Computed values

Q: What does PBEsol give for ordered In₀.₇₅Al₀.₂₅As (Cm, #8)?
A: The volume of the conventional unit cell (16 atoms) is 428.4 Å³ and the volume per atom is 26.77 Å³.

Task: estimate the MACE-MPA-0 (machine-learned potential) result for CsPbIBr2 (P4/mmm).
Answer: volume of the conventional unit cell (5 atoms) 232.2 Å³

Task: estimate the PET-OMat-S (machine-learned potential) result for potassium niobium hydride (KNbH₃) (Pm-3m, #221).
Answer: volume of the conventional unit cell (Z = 1) 66.75 Å³

Task: estimate the r²SCAN+U+rVV10 result for lithium vanadium chloride (LiV₂Cl₆) (P312, #149).
Answer: volume of the conventional unit cell (Z = 1) 193.2 Å³ and volume per atom 21.47 Å³